{"compound": "Ba12Al2Zn", "space_group": "I4/m", "method": "r2SCAN meta-GGA", "unit-cell volume [Å³]": 1565, "number of atoms in the cell": 30}
{"compound": "iron iodide FeI4", "space_group": "I-42m", "method": "DFT-LDA", "unit-cell volume [Å³]": 332.5, "number of atoms in the cell": 10}
{"compound": "CsRh2Bi2", "space_group": "I4/mmm", "method": "r2SCAN meta-GGA", "unit-cell volume [Å³]": 294.4, "number of atoms in the cell": 10}
{"compound": "calcium scandium sulfide Ca3Sc2S5", "space_group": "R-3m", "method": "r2SCAN+rVV10", "unit-cell volume (hexagonal axes, Z = 3) [Å³]": 612.3}
{"compound": "silver nickel fluoride AgNiF3", "space_group": "R-3c", "method": "r2SCAN+U", "unit-cell volume (hexagonal axes, Z = 6) [Å³]": 365.1}
{"compound": "intermetallic Ta2W2Cu", "space_group": "I4/mmm", "method": "MACE-MPA-0 (machine-learned potential)", "unit-cell volume (10 atoms) [Å³]": 162.8}
{"compound": "CdZnSSe", "space_group": "R3m", "method": "DFT-LDA", "unit-cell volume (hexagonal axes) [Å³]": 271.3, "number of atoms in the cell": 12}
{"compound": "LaCeScPN5", "space_group": "Fmmm", "method": "r2SCAN meta-GGA", "unit-cell volume (Z = 8) [Å³]": 890.6, "volume per atom [Å³]": 12.37}
{"compound": "Al2AsP", "space_group": "P-4m2", "method": "GGA-PBE", "unit-cell volume (4 atoms) [Å³]": 88.50, "volume per atom [Å³]": 22.12}
{"compound": "PdSe", "space_group": "P63/mmc", "method": "DFT-LDA", "unit-cell volume [Å³]": 69.84, "number of formula units Z": 2, "volume per atom [Å³]": 17.46}
{"compound": "Zr3GeO8", "space_group": "P-43m", "method": "rigid-ion Morse (force field)", "unit-cell volume (12 atoms) [Å³]": 131.4}
{"compound": "magnesium beryllium scandium oxide MgBeSc2O5", "space_group": "P2/m", "method": "GGA-PBE", "unit-cell volume [Å³]": 196.9, "number of atoms in the cell": 18}